With r2SCAN meta-GGA, we obtain for hexagonal Al2AuAgO4 in P-6m2, hexagonal (uniaxial strain ∥ [0001]: +3%, transverse dimensions constant) a total energy per atom referenced to zero strain of 14.26 meV atom⁻¹ and a uniaxial tensile stress (negative in compression) of 13.50 GPa.